Task: estimate the r²SCAN result for Y7B [R-3m, #166].
Answer: mass density 4.50 g/cm³, decomposition energy (negative if stable) 41 meV/atom, atomization energy per atom 4.46 eV per atom and total density of states (TDOS) at EF 0.73 per eV per atom

Q: What does r²SCAN give for YScO2 [R-3m, #166]?
A: The mass density is 4.12 g/cm³.

Task: estimate the GGA-PBEsol result for Hf4Cr [I4/m, #87].
Answer: mass density 13.19 g/cm³, average nearest-neighbor distance 2.716 angstrom, unit-cell edge length a 7.686 angstrom, cell parameter along the c axis 3.265 angstrom and average Cr-site bond length (8 nearest neighbors) 2.716 angstrom

Task: estimate the r2SCAN+rVV10 result for Sr12Ca4BiAs3Te10 [Pm].
Answer: mass density 4.56 g/cm³, decomposition energy (negative if stable) 13 meV/atom and atomization energy per atom 4.09 eV per atom

Task: estimate the r²SCAN result for Y3GaN [Pm-3m, #221].
Answer: mass density 5.48 g/cm³, decomposition energy (negative if stable) -15 meV/atom, atomization energy per atom 5.12 eV per atom and total density of states (TDOS) at EF 0.37 per eV per atom

Task: estimate the r²SCAN result for LaAlGeO5 [C2/c] (remark: elastically unstable).
Answer: mass density 5.52 g/cm³

Q: What does r²SCAN give for ordered Na0.875Li0.125 [Fm-3m, #225]?
A: The mass density is 0.98 g/cm³, the decomposition energy (negative if stable) is 17 meV/atom, the atomization energy per atom is 1.12 eV per atom and the total density of states (TDOS) at EF is 0.46 per eV per atom.

Task: estimate the r2SCAN+rVV10 result for a-Sb37Ge23Te40 (remark: a learned potential made the glass).
Answer: ρ 5.80 g/cm³

Task: estimate the r2SCAN+rVV10 result for amorphous 71SiO2–29B2O3 (mol%) (remark: a learned potential made the glass).
Answer: ρ 2.093 g/cm³, Young's modulus of elasticity 42.308 GPa, cation coordination number (mean) 3.547, mean bond length 1.523 angstrom and formation energy -2.779 eV per atom

Task: estimate the r2SCAN+rVV10 result for BaSrAuAl [R3m, #160].
Answer: mass density 4.98 g/cm³

Task: estimate the r²SCAN result for Hf2ZrCuN [P4/mmm].
Answer: mass density 10.47 g/cm³, average nearest-neighbor distance 2.361 angstrom, unit-cell edge length a 4.349 angstrom, cell parameter along the c axis 4.410 angstrom and average Cu-site bond length (12 nearest neighbors) 3.089 angstrom

Task: estimate the r2SCAN+U result for CuCoInO4 [P4_122, #91].
Answer: mass density 6.62 g/cm³ and decomposition energy (negative if stable) 124 meV/atom

Task: estimate the r2SCAN+rVV10 result for PdBi4 [Im-3m, #229].
Answer: mass density 10.40 g/cm³, decomposition energy (negative if stable) 193 meV/atom, atomization energy per atom 2.87 eV per atom and total density of states (TDOS) at EF 0.61 per eV per atom

Q: What does r²SCAN give for SbP2O6F [C2/c]?
A: The mass density is 3.23 g/cm³.

Q: What does HSE give for NaAu3HfTe4 [P-43m, #215] (+2.4% isotropic strain within the (001) plane)?
A: The mass density is 7.528 g/cm³, the average nearest-neighbor distance is 2.784 angstrom, the shortest Te nearest-neighbour distance is 2.722 angstrom, the longest center-to-vertex distance in the Te coordination polyhedron is 2.996 angstrom and the strain perpendicular to the (001) plane is -2.508 %.

Q: What does r2SCAN+rVV10 give for a-Si0.5Al0.33Y0.17O1.065N0.457 (remark: a learned potential made the glass)?
A: The ρ is 3.337 g/cm³, the Young's modulus of elasticity is 139 GPa, the cation coordination number (mean) is 4.55, the mean bond length is 1.896 angstrom and the formation energy is -2.60 eV per atom.

Q: What does r²SCAN give for dizirconium carbide (Zr2C) [R-3m, #166]?
A: The mass density is 6.21 g/cm³, the atomization energy per atom is 7.05 eV per atom and the total density of states (TDOS) at EF is 0.525 per eV per atom.

Q: What does r2SCAN+rVV10 give for K4TiMn2As4 [I-42m, #121]?
A: The mass density is 3.45 g/cm³ and the atomization energy per atom is 3.23 eV per atom.

Q: What does r²SCAN give for MgAl2SiN4 [I-42m]?
A: The mass density is 3.21 g/cm³, the decomposition energy (negative if stable) is 43 meV/atom and the atomization energy per atom is 5.55 eV per atom.

Q: What does r2SCAN+U give for Ca7LaCr7SiO32 [I222]?
A: The mass density is 3.33 g/cm³ and the decomposition energy (negative if stable) is 34 meV/atom.

Task: estimate the rev-vdW-DF2 result for ordered TiS1.5Se0.5 [C2/m, #12].
Answer: mass density 3.854 g/cm³, average nearest-neighbor distance 2.426 angstrom, unit-cell edge length a 12.98 angstrom, b lattice parameter 3.412 angstrom, cell parameter along the c axis 11.84 angstrom and β (conventional cell) 117.0 deg

Task: estimate the r2SCAN+rVV10 result for CoPt2IrTe6 [P2/m, #10].
Answer: mass density 9.96 g/cm³, decomposition energy (negative if stable) 38 meV/atom and atomization energy per atom 4.33 eV per atom

Q: What does r²SCAN give for Hg2Zn3S2Te3 [R3m, #160]?
A: The mass density is 6.325 g/cm³, the average nearest-neighbor distance is 2.506 angstrom, the unit-cell edge length a is 4.259 angstrom and the average Hg-site bond length (4 nearest neighbors) is 2.716 angstrom.

Task: estimate the r2SCAN+rVV10 result for a-Si46Te31S23 (remark: a learned potential made the glass).
Answer: ρ 3.396 g/cm³, Young's modulus of elasticity 28.703 GPa, average coordination number 2.927, mean bond length 2.371 angstrom and formation energy -0.157 eV per atom

Task: estimate the r2SCAN+rVV10 result for Sr2ZnGa7 [P-4m2].
Answer: mass density 5.95 g/cm³, decomposition energy (negative if stable) -5 meV/atom, atomization energy per atom 3.16 eV per atom and total density of states (TDOS) at EF 0.26 per eV per atom

Q: What does r²SCAN give for ZnAl [R-3m, #166]?
A: The mass density is 5.04 g/cm³, the atomization energy per atom is 2.51 eV per atom and the total density of states (TDOS) at EF is 0.286 per eV per atom.

Task: estimate the r²SCAN result for InGa5As6 [P3m1, #156].
Answer: mass density 5.335 g/cm³, average nearest-neighbor distance 2.471 angstrom, unit-cell edge length a 4.044 angstrom, cell parameter along the c axis 20.07 angstrom and average As-site bond length (4 nearest neighbors) 2.488 angstrom

Task: estimate the GGA-PBEsol result for SrGeTeO6 [P312, #149].
Answer: mass density 5.25 g/cm³ and decomposition energy (negative if stable) -61 meV/atom

Q: What does r²SCAN give for Mg3NbCo8 [P3m1, #156]?
A: The mass density is 6.77 g/cm³.

Q: What does r²SCAN give for alpha-BaZn2As2 [Pnma]?
A: The mass density is 5.99 g/cm³, the decomposition energy (negative if stable) is -113 meV/atom and the atomization energy per atom is 2.98 eV per atom.

Task: estimate the GGA-PBEsol result for Li2ZnTi3O8 [P4_332, #212].
Answer: mass density 3.98 g/cm³ and decomposition energy (negative if stable) 42 meV/atom
As measured, it has a density of 3.97 g/cm³ (ordered spinel, X-ray density).

Q: What does r²SCAN give for SrHf2CoP4 [C2/m]?
A: The mass density is 6.99 g/cm³, the decomposition energy (negative if stable) is 142 meV/atom, the atomization energy per atom is 5.15 eV per atom and the total density of states (TDOS) at EF is 0.41 per eV per atom.